Calculated properties

PBE0 run on Li2BeOF2 (R3m) finished: computed direct gap Eg^dir = 10.15 eV, density ρ = 2.84 g/cm^3, ΔE vs. competing phases = 25 meV atom⁻¹
HSE06+D3 run on sodium aluminum selenide NaAlSe2 (I4/mcm) finished: computed direct gap Eg^dir = 3.89 eV, density ρ = 4.06 g/cm^3, ΔE vs. competing phases = 6 meV atom⁻¹
GGA-PBE run on ilmenite-type cobalt metatitanate finished: computed direct gap Eg^dir = 0.22 eV
HSE run on half-Heusler titanium nickel stannide finished: computed direct gap Eg^dir = 1.59 eV
HSE run on sodium aluminum dioxide (Pbca) finished: computed direct gap Eg^dir = 5.76 eV
r2SCAN+rVV10 run on calcium dioxide (I4/mmm) finished: computed direct gap Eg^dir = 3.61 eV
HSE run on Cs2Po (Pnma) finished: computed direct gap Eg^dir = 2.02 eV
r2SCAN+rVV10 run on (H3O)Li2(HF)2(HF2)F2 (P21/c) finished: computed direct gap Eg^dir = 8.41 eV
HSE run on copper monochloride-IV finished: computed direct gap Eg^dir = 2.18 eV; vs lab value: CuCl (sphalerite, F-43m): band gap = 3.4 eV (4.2 K, direct)
r²SCAN run on Ga2Si5N8 (Pm) finished: computed direct gap Eg^dir = 1.33 eV
HSE run on barium thorium oxide Ba2ThO4 (I4/mmm) finished: computed direct gap Eg^dir = 4.53 eV
HSE06+D3 run on UO2(SeO3) (P21/m) finished: computed direct gap Eg^dir = 4.27 eV, density ρ = 6.36 g/cm^3, ΔE vs. competing phases = -54 meV atom⁻¹
HSE run on BiAu3I6 (R3) finished: computed direct gap Eg^dir = 2.66 eV
HSE run on Li2CN2 (I4/mmm) finished: computed direct gap Eg^dir = 4.89 eV
r²SCAN run on rubidium niobate (I4/m) finished: computed direct gap Eg^dir = 2.95 eV
r2SCAN+rVV10 run on barium diuranate (I4/mmm) finished: computed direct gap Eg^dir = 1.72 eV